When CuSr (Pnma) is calculated with r2SCAN, the unscreened Drude plasma energy is 3.74 eV, the minimum unscreened plasma energy over polarizations is 3.15 eV, the lowest plasmon energy is 6.09 eV, the negative of the ratio of the real to the imaginary part of the permittivity at 633 nm is 0.98, the solar absorptance of an opaque sample is 36 % and the fraction of daylight transmitted by a 10-nm-thick film is 47 %.

We ran r2SCAN on CaLa2Si4Zn4 (Immm) and found that its unscreened Drude plasma energy is 2.58 eV, its minimum unscreened plasma energy over polarizations is 1.89 eV, its lowest plasmon energy is 14.05 eV, its solar absorptance of an opaque sample is 50 %, its fraction of daylight transmitted by a 10-nm-thick film is 20 % and its width of the hyperbolic frequency range is 0.00 eV.